Compound  Symmetry  Case  Functional  Remark  Result
BaSr4Ca  C2/m  -  r²SCAN  -  mean atomic volume 56.3 Å3/atom
MgCd3Te4  Amm2  -  r2SCAN+rVV10 and r2SCAN  -  k²_max (thickness-shear mode) 0.8 %; maximum e_31,f of a clamped film 0.12 C/m2; largest energy harvesting figure of merit e_31,f²/ε 0.2 GPa
triclinic FrSbO(OH)4  P-1  -  r²SCAN  -  shortest O–H distance 0.97 Å; shortest Sb–O distance 1.97 Å; shortest Fr–O distance 3.10 Å
tetragonal LaWN3  P4mm  -  r²SCAN  -  Re(ε) at 633 nm 10; ε_2 at 633 nm 2.9
monoclinic K3Sr2RuO6  C2/m  -  HSE  -  calculated min. direct gap 3.06 eV
orthorhombic BiB3O6  -  -  r²SCAN  -  upper bound on the polarization switching barrier 159 meV atom⁻¹; polar double-well depth (upper bound) 145 meV atom⁻¹; energy of the nonpolar reference structure relative to the polar phase 152 meV atom⁻¹
triclinic Fr3SbH2  P-1  Mössbauer hyperfine parameters of 121Sb  r2SCAN+rVV10  -  antimony isomer shift referenced to InSb 0.51 mm/s; Mössbauer quadrupole coupling of antimony -18.39 mm/s; principal component of the electric field gradient at the antimony site 41.9 ×10²¹ V/m²; Sb quadrupolar asymmetry parameter η_Q 0.07
orthorhombic Y3Mg5  Cmmm  -  r²SCAN  -  C44 15.6 GPa; C55 46.9 GPa; C66 45.6 GPa
ZnIn3BiTe4  P1  -  HSE  -  ΔE_f -0.40 eV per atom
tetragonal AgMg2AlTe4  I-4  -  HSE  -  calculated min. direct gap 2.51 eV
tetragonal BaIrN  P42/mmc  -  r²SCAN  -  mean Bader basin volume V_Bader of Ba 23.9 Å^3; mean Bader basin volume V_Bader of Ir 26.0 Å^3; mean Bader basin volume V_Bader of N 12.3 Å^3
monoclinic Sr2TiSnO6  C2/m  -  r²SCAN  -  high-frequency dielectric constant 4.54; ε_0 − ε_∞ 24.6; index of refraction (n) 2.13; double refraction 0.012; reflectance R (hν < E_g) 0.130; electronic polarizability volume 16.3 Å³ per formula unit
tetragonal ordered Mg0.5Zn0.5O  I-42d  -  r²SCAN  -  isochoric specific heat capacity (298 K) 0.622 J g⁻¹ K⁻¹
vertical In2Se3-tet/HfSSe heterostructure of monolayers  -  -  r2SCAN+rVV10 with HSE06 band edges  this method failed a lab check: barrier for holes  VBO (bottom layer relative to the top layer) -0.668 eV
In6P2AsSb3  P3m1  -  SevenNet-l3i5 (machine-learned potential)  -  lowest Γ-point phonon frequency excluding acoustic modes (imaginary reported as negative) 20.94 cm^-1
KNbxSb1−xO3 (x = 0.25)/NaxAg1−xNbO3 (x = 0.5) heterojunction on a (001) KNb0.25Sb0.75O3 substrate  -  -  a dielectric-dependent hybrid+SOC  -  VBO (first layer relative to the second layer) -0.966 eV; calculated bandgap of the first layer 3.201 eV; calculated bandgap of the second layer 2.602 eV
tetragonal Ba2OSe  I-42d  -  r2SCAN+rVV10  -  energy above the convex hull 123 meV atom⁻¹; cohesive energy of the solid 4.99 eV per atom; volumetric mass density 5.19 g/cc
rhombohedral FeCr(PO4)2  R3  -  r2SCAN+U  -  ΔE to next VB (same spin) 0.00 eV; magnitude of the VBM offset between spin channels 0.61 eV
Mn3Pd  Pm-3n  -  r²SCAN  -  volumetric mass density 7.64 g/cc; formation energy with respect to competing phases 25 meV atom⁻¹; cohesive energy of the solid 3.69 eV per atom; DOS at E_F 0.44 per eV per atom
rhombohedral Y8GeP3Te3  R-3m  -  r2SCAN+rVV10  -  shortest Y–P distance 2.78 Å; shortest Y–Ge distance 2.86 Å; shortest Y–Te distance 3.08 Å
rhombohedral Co2Pt5Ni3Si5  R3m  -  GGA-PBEsol  -  ΔE_f -0.22 eV per atom
cubic ordered Cd0.125Zn0.875Se  F-43m  Se-on-Zn antisite defect, site 24g at 0.0 0.25 0.25  r2SCAN with HSE06 band edges  further charges may be stable  zero-phonon line for electron capture in charge state +1 1.64 eV; reorganization energy for electron capture by the q = +1 defect 0.43 eV; mean phonon energy ħω for electron capture at q = +1 21 meV; lower bound on the HR factor for electron capture at charge +1 20.7; classical barrier height E_b for radiationless electron capture at defect charge +1 0.86 eV; emission peak energy for radiative electron capture in charge state +1 1.21 eV
α-Ga2O3(11-20)/Ti interface  -  -  r²SCAN  -  interfacial energy -5.44 J/m²
orthorhombic Ca3CdO4  Cmmm  -  HSE  -  calculated E_g 4.25 eV
amorphous Al80B20 oxynitride with 13% N  -  -  r2SCAN with HSE06's shift  a learned potential made the glass  calculated E_g (Tauc) 5.528 eV; real part of the refractive index at 633 nm 1.705
monoclinic ordered TaPtSi0.25Ge0.75  Pm  -  r²SCAN  -  ΔE_f -0.52 eV per atom
Gd5Co2O12  P1  -  r2SCAN+U  -  ΔE_f -2.83 eV per atom
rhombohedral Na3(BH4)2  R-3m  -  r²SCAN  -  total magnetic moment per atom 0.00 Bohr magnetons per atom
rhombohedral Sr3Co2O6  R-3c  -  r2SCAN+U  -  incompressibility 131 GPa
tetragonal VNi2Cu  P4/mmm  -  r²SCAN  -  ΔE_f -0.08 eV per atom
pyrite-type OsS2  -  holes in the valence band  r2SCAN+SOC  The undoped crystal's own electrons and holes change the coefficient by 10 μV/K or more up to 10²⁰ per cm³ at 300 K, up to 10²¹ at 600 K and up to 10²¹ at 900 K, and the second set's often at heavier doping and lower temperature too. Those values, of which some even have their sign reversed, hang on the gap, and on giving electrons and holes the same relaxation time. r2SCAN usually makes a gap too narrow. HSE06 gives these bands a gap of 0.67 eV  maximum power factor per unit relaxation time (PF/τ) at 300 K 17 ×10¹⁰ W/(m K² s); maximum power factor per unit relaxation time (PF/τ) at 600 K 31 ×10¹⁰ W/(m K² s); maximum power factor per unit relaxation time (PF/τ) at 900 K 24 ×10¹⁰ W/(m K² s)
tetragonal MoO2  -  -  r2SCAN+U  -  largest local moment 1.24 μB; saturation magnetic polarisation J_s 0.67 T; magnitude of the spin polarisation of the Fermi-level density of states 100 %; energy change from FM to the most stable non-FM ordering 95 meV per magnetic atom